Computed values

| crystal | space group | theory | result |
|---|---|---|---|
| Ca₂Au₆Ga | P3̄m1 | r2SCAN meta-GGA | convex hull distance ΔE_hull 23 meV atom⁻¹; cohesion energy 3.65 eV/atom; total DOS at the Fermi energy 0.40 per eV per atom; bare Sommerfeld coefficient 8.55 mJ/(mol K²); density 12.09 g/cc; DFT+SOC formation energy -0.594 eV/atom |
| Hf₂ZrVZn₂Ga₂ | C222 | PBEsol+DMFT | Sommerfeld coefficient γ 22.424 mJ/(mol K²) |
| TaMnGaC | P3̄m1 | r2SCAN meta-GGA | convex hull distance ΔE_hull 115 meV atom⁻¹; cohesion energy 5.76 eV/atom; total DOS at the Fermi energy 0.36 per eV per atom; bare Sommerfeld coefficient 3.36 mJ/(mol K²); density 10.25 g/cc; DFT+SOC formation energy -0.348 eV/atom |
| Ti₂CoAl₃ | R3̄m | PBEsol+DMFT | Sommerfeld coefficient γ 18.120 mJ/(mol K²) |
| Y₂W₂C₃ | C2/m | r2SCAN meta-GGA | convex hull distance ΔE_hull 37 meV atom⁻¹; cohesion energy 7.11 eV/atom; total DOS at the Fermi energy 0.36 per eV per atom; bare Sommerfeld coefficient 5.95 mJ/(mol K²); density 9.28 g/cc; DFT+SOC formation energy -0.378 eV/atom |
| MgHfCoIr | F4̄3m | r2SCAN meta-GGA | convex hull distance ΔE_hull 17 meV atom⁻¹; cohesion energy 5.53 eV/atom; total DOS at the Fermi energy 0.36 per eV per atom; bare Sommerfeld coefficient 3.44 mJ/(mol K²); density 12.2 g/cc; DFT+SOC formation energy -0.552 eV/atom |
| Ca₂NdRuO₆ | Pc | PET-OMat corrected by r2SCAN, by thermodynamic integration | heat of fusion by a potential corrected by DFT 109 kJ/mol; volume change on fusion from a machine-learning potential with DFT corrections 5.0 %; melting temperature Tm 1771 K |
| Zr₂Fe₇ | C2/m | r2SCAN meta-GGA | convex hull distance ΔE_hull 29 meV atom⁻¹; cohesion energy 5.01 eV/atom; total DOS at the Fermi energy 0.57 per eV per atom; bare Sommerfeld coefficient 12.15 mJ/(mol K²); density 7.55 g/cc |
| V₂AuC | R3̄m | r2SCAN meta-GGA | convex hull distance ΔE_hull 17 meV atom⁻¹; cohesion energy 5.53 eV/atom; total DOS at the Fermi energy 0.55 per eV per atom; bare Sommerfeld coefficient 5.16 mJ/(mol K²); density 10.4 g/cc; DFT+SOC formation energy -0.448 eV/atom |
| MgNi₃Zn₂ | P4/mmm | r2SCAN meta-GGA | convex hull distance ΔE_hull 36 meV atom⁻¹; cohesion energy 3.30 eV/atom; total DOS at the Fermi energy 0.29 per eV per atom; bare Sommerfeld coefficient 4.02 mJ/(mol K²); density 7.48 g/cc |
| La2HfZrP4 | P2/m | r2SCAN meta-GGA | convex hull distance ΔE_hull 31 meV atom⁻¹; cohesion energy 5.81 eV/atom; total DOS at the Fermi energy 0.38 per eV per atom; bare Sommerfeld coefficient 7.12 mJ/(mol K²); density 6.26 g/cc; DFT+SOC formation energy -1.630 eV/atom |
| TaNbWMo | P4mm | PBEsol+DMFT | Sommerfeld coefficient γ 5.448 mJ/(mol K²) |
| Mn3Co4Ga | I4/mmm | r2SCAN meta-GGA | phonon entropy at 50 K 6.4 J/(mol K); phonon entropy at 100 K 43.2 J/(mol K); phonon entropy at 200 K 132.8 J/(mol K); phonon entropy at 298 K 201.6 J/(mol K); phonon entropy at 600 K 333.6 J/(mol K); phonon entropy at 1000 K 433.6 J/(mol K) |
| Zr₂Co₂Zn₃ | C2/m | r2SCAN meta-GGA | convex hull distance ΔE_hull 85 meV atom⁻¹; cohesion energy 3.83 eV/atom; total DOS at the Fermi energy 0.53 per eV per atom; bare Sommerfeld coefficient 8.75 mJ/(mol K²); density 7.64 g/cc |
| Zr3BTe | Cmcm | r2SCAN meta-GGA | convex hull distance ΔE_hull 0.0 meV atom⁻¹; cohesion energy 5.91 eV/atom; total DOS at the Fermi energy 0.39 per eV per atom; bare Sommerfeld coefficient 4.60 mJ/(mol K²); density 7.00 g/cc; DFT+SOC formation energy -0.802 eV/atom |
| Cu2FeSnS4 | P-42m | r2SCAN meta-GGA | Cv(50 K) 54.4 J/(mol K); Cv(100 K) 109.6 J/(mol K); Cv(200 K) 164.0 J/(mol K); Cv(298 K) 181.6 J/(mol K); Cv(600 K) 195.2 J/(mol K); Cv(1000 K) 197.6 J/(mol K) |